Calculations on CrB-type GaSc with r2SCAN yield a site-projected magnetic moment of Sc of 0.10 Bohr magnetons. Calculations on orthorhombic RuSbAs (Pmn2<sub>1</sub>) with r2SCAN with spin–orbit coupling (remark: The undoped crystal's own electrons and holes change the coefficient by 10 μV/K or more up to 10¹⁹ per cm³ at 600 K and up to 10²⁰ at 900 K, and the second set's often at heavier doping and lower temperature too. Those values hang on the gap, and on giving electrons and holes the same relaxation time. r2SCAN usually makes a gap too narrow. HSE06 gives these bands a gap of 0.72 eV) yield a Seebeck coefficient S<sub>a</sub> of the undoped material at room temperature of 126 uV/K, a Seebeck coefficient S<sub>a</sub> of the undoped material at 600 K of 33 uV/K, a Seebeck coefficient S<sub>a</sub> of the undoped material at 900 K of -22 uV/K, an intrinsic Seebeck coefficient along the b axis at room temperature of -67 uV/K, an intrinsic Seebeck coefficient along the b axis at 600 K of -21 uV/K and an intrinsic Seebeck coefficient along the b axis at 900 K of -19 uV/K. With r2SCAN, we obtain for monoclinic Mn<sub>8</sub>Ta<sub>3</sub>Sc (Cm) an elastic constant C<sub>44</sub> of 95.4 GPa, an elastic constant C<sub>55</sub> of 83.4 GPa, an elastic constant C<sub>66</sub> of 94.9 GPa, an elastic constant C<sub>15</sub> of 7.1 GPa, an elastic constant C<sub>25</sub> of 4.3 GPa and an elastic constant C<sub>35</sub> of 0.2 GPa. With HSE06, we obtain for Sn2Ta3SbO12 (P1) a calculated band gap E<sub>g</sub> of 2.86 eV. Calculations on trigonal Bi<sub>3</sub>K<sub>3</sub>Se<sub>4</sub>S<sub>2</sub> (P-3m1) with r2SCAN yield a cell volume per atom of 29.4 Å³ per atom. Calculations on tetragonal MgLaGeF (P4/nmm) with r2SCAN yield an E<sub>hull</sub> of 4 meV per atom, a cohesion energy of 4.57 eV per atom and a theoretical density of 5.26 g/cm^3. Calculations on I-43m Ca4Al6O13(100) on F-43m InAs(100) with r2SCAN+rVV10 yield a work of separation per unit area of 0.767 J m⁻², a shortest interfacial contact distance of 2.16 Å and an interfacial dipole shift of 0.00994 eV. Calculations on a trigonal Ga<sub>2</sub>Rh<sub>3</sub>Mn(11-20) slab (P-3m1) (4.2 Å film) with r2SCAN yield an E<sub>vac</sub> − E<sub>F</sub> of 4.74 eV. Calculations on Sc migration by the vacancy mechanism in HfO2 (monoclinic, on Hf's site, paired with a vacancy of Hf, charge -5) with r2SCAN (remark: The guest and the vacancy have formal charges of one sign, so they may repel, and be kept together only by the definition; this method missed its lab check) yield an E<sub>mig</sub> for diffusion along [0 0 1] of 2.37 eV. With r2SCAN+rVV10, we obtain for monoclinic PtSr<sub>2</sub> (C2/m) an interband contribution to ε<sub>2</sub> at 0.5 eV of 42, an interband contribution to ε<sub>2</sub> at 0.75 eV of 32, an interband contribution to ε<sub>2</sub> at 1 eV of 24, an interband contribution to ε<sub>2</sub> at 1.25 eV of 17, an interband contribution to ε<sub>2</sub> at 1.5 eV of 13 and an interband contribution to ε<sub>2</sub> at 2 eV of 7.7. With HSE06, we obtain for GeB4O7 (Pmn21) an electronic part of the relative permittivity (ε<sub>el</sub>) of 3.44, an index of refraction of 1.85, a double refraction of 0.042, a R (below E<sub>g</sub>) of 0.090 and an optical polarizability of 10.6 Å³ per formula unit. With r2SCAN, we obtain for orthorhombic Al<sub>2</sub>Ga<sub>2</sub>Hf<sub>3</sub> (Immm) an Al 3p orbital occupancy per atom of 2.2 and a barycentre of the filled part of the Al 3p band referenced to the Fermi energy of -3.36 eV.